Calculated properties

- Ga7 S10 (space group R32): DFT-r2SCAN frequency of the highest polar LO mode 418 1/cm
- Al1 Ga1 S1 Te1 (space group P3m1): r2SCAN and r2SCAN+rVV10 frequency of the highest polar LO mode 413 1/cm
- Cd1 In4 P4 Se1 (space group R3m): r2SCAN and r2SCAN+rVV10 frequency of the highest polar LO mode 339 1/cm
- SrAg(SeO3)2 (space group C2/c): r2SCAN and HSE06 frequency of the highest polar LO mode 861 1/cm
- Ca3 P14 Si8 (space group P21/c): DFT-r2SCAN frequency of the highest polar LO mode 525 1/cm
- Rb6Te2O9 (space group C2/c): DFT-r2SCAN frequency of the highest polar LO mode 810 1/cm
- As2 Ba4 S1 (space group I-42d): r2SCAN and r2SCAN+rVV10 frequency of the highest polar LO mode 207 1/cm
- hexagonal Ga2S3: DFT-r2SCAN frequency of the highest polar LO mode 427 1/cm; vs experiment: Ga2S3 (γ, F-43m): zone-centre LO phonon = 10.8 THz (298 K, infrared reflectivity)
- CaSn(SO4)3 (space group R3c): DFT-r2SCAN frequency of the highest polar LO mode 1325 1/cm
- CaScO(AsO4) (space group C2/c): DFT-r2SCAN frequency of the highest polar LO mode 889 1/cm
- B1 Ca1 Ga1 O4 (space group Ccc2): DFT-r2SCAN frequency of the highest polar LO mode 1369 1/cm
- Cs2 Pd3 Se6 U1 (space group Fmmm): PBEsol+U frequency of the highest polar LO mode 257 1/cm